tetragonal Os11IrSi12 [P4/mmm] by r²SCAN => shear modulus 157 GPa, Young's modulus 403 GPa
beta-Ba3Ge4 [P42/mnm] by r²SCAN => shear modulus 19.2 GPa, Young's modulus 48.5 GPa, Poisson ratio 0.26, density 5.15 g/cm³, hydrostatic bulk modulus 33.8 GPa, universal anisotropy index 0.22